DFT results

Sc4Zn2InGa in R-3m by r2SCAN meta-GGA => lightness in the CIE L*a*b* color space 78, CIELAB a* (+ red, − green) 1, b* coordinate in CIELAB colour space 3, metric chroma C*ab 3